First-principles data

r2SCAN+SOC gives SrMgPdGe2 (space group I-4m2) a unit-cell volume (10 atoms) of 207.7 Å³.
r2SCAN predicts that CsCl-type CoAl has a volume of the unit cell (Z = 1) of 22.46 Å³.
r2SCAN predicts that Sr15W8PoO40 (space group P1) has a cell volume (Z = 1) of 895.4 Å³.
r2SCAN gives Al2TaO5 (space group P-1) a cell volume V (Z = 4) of 361.9 Å³.
RPBE predicts that TaMoN2 (space group P63/mmc) has a unit cell volume (8 atoms) of 85.48 Å³ and a volume per atom of 10.69 Å³.
r2SCAN predicts that ordered BaAs2.25P0.75 (space group P1) has a unit cell volume (16 atoms) of 450.4 Å³ and a volume per atom of 28.15 Å³.
r2SCAN+rVV10 gives TiMnAuP (space group Pm) a volume of the conventional unit cell of 1212 Å³ and a number of atoms in the cell of 80.
r2SCAN predicts that Sr2Cd4AlInSi2 (space group C2) has a volume of the unit cell of 477.8 Å³ and a number of formula units Z of 2.
r2SCAN+SOC gives SnGe (space group P63mc) a unit cell volume of 229.8 Å³ and a number of formula units Z of 4.
PBEsol gives Pb2ZrNbO6 (space group R3m) a volume of the unit cell (hexagonal axes, 30 atoms) of 415.2 Å³ and a volume per atom of 13.84 Å³.
PET-OMat-S (machine-learned potential) predicts that Zr4Ni4LiAg (space group P4/mnc) has a conventional cell volume of 334.1 Å³, a number of atoms in the cell of 20 and a volume per atom of 16.70 Å³.
r2SCAN gives Mg15Ga (space group P-6m2) a unit cell volume (16 atoms) of 352.0 Å³ and a volume per atom of 22.00 Å³.